- IrAsS (Pca21, No. 29): r2SCAN shifted to the HSE06 gap calculated onset above band gap 0.82 eV, onset of direct absorption at 10 per μm 3.12 eV, direct absorption at 589 nm 0.00 per μm, efficiency of an ideal solar cell 0.5 μm thick by direct absorption 2.7 %
- K2UCl5 (Pnma, No. 62): r2SCAN+U nearest neighbours (U–Cl) 2.81 Å, nearest neighbours (K–Cl) 3.17 Å
- Ti4BeGe5Sb2 (Amm2, No. 38): r²SCAN net magnetic moment 0.00 μB per atom
- ScIr2Ga7 (I4/mmm, No. 139): r²SCAN plasma frequency 5.25 eV, rms Fermi velocity 6.30 ×10⁵ m/s, resistivity times mean free path 12.0 ×10⁻¹⁶ Ω m², lowest plasma frequency 4.62 eV, highest plasma frequency 5.55 eV, resistivity times mean free path along best axis 11.0 ×10⁻¹⁶ Ω m²
- YbI2 (P-3m1, No. 164): r2SCAN+rVV10 nearest neighbours (Yb–I) 3.11 Å
- Ca2La2RhPt2 (C2/m): r²SCAN resistivity times mean free path along worst axis 26.1 ×10⁻¹⁶ Ω m²
- ScHf4Zr3N8 (R-3m, No. 166): r²SCAN plasma frequency 6.83 eV, rms Fermi velocity 8.36 ×10⁵ m/s, resistivity times mean free path 9.33 ×10⁻¹⁶ Ω m², lowest plasma frequency 6.82 eV, highest plasma frequency 6.83 eV, resistivity times mean free path along best axis 9.27 ×10⁻¹⁶ Ω m²
- gallium phosphide/gallium arsenide heterojunction grown on AlAs0.25P0.75(001): HSE06 + SOC electron barrier from the first layer into the second -0.004 eV, hole barrier from the first layer into the second -0.568 eV, calculated first layer's gap 2.001 eV, calculated second layer's gap 1.429 eV
- MnSnO4 (I-4m2, No. 119): r2SCAN+U mean phonon frequency 385 cm-1, Debye temperature of the mean phonon frequency 739 K, zero point energy 71.7 meV/atom, isochoric specific heat at 298 K 0.465 J/(g K)
- potassium chloride (100) (Fm-3m)/cuprous oxide (111) (Pn-3m) interface, coincidence cell 2: r2SCAN+rVV10 work of separation 0.638 J/m², shortest distance across 2.23 Å, interface dipole -2.19 eV
- ReAlGe (I4mm, No. 107): r²SCAN field gradient Vzz (Re) -19.3 ×10²¹ V/m², field gradient's asymmetry (Re) 0.00, quadrupole coupling size (Re) 906 MHz, highest NQR line (Re) 272 MHz, field gradient Vzz (Al) -1.79 ×10²¹ V/m², field gradient's asymmetry (Al) 0.00
- Sc6Pd7Al16 (Fm-3m, No. 225): r2SCAN+rVV10 volume 16.4 Å³ per atom